Computed values

MACE-MPA-0 (machine-learned potential) predicts that tetragonal Al₃CuIr (I4mm) has a lowest optical phonon at the zone centre (negative if imaginary) of 75.86 cm⁻¹.

HSE06 predicts that hexagonal BiPSc₂ (P6₃/mmc) (+0.5% biaxial strain in the (11-20) plane) has a lowest optical phonon at the zone centre (negative if imaginary) of 59.30 cm⁻¹.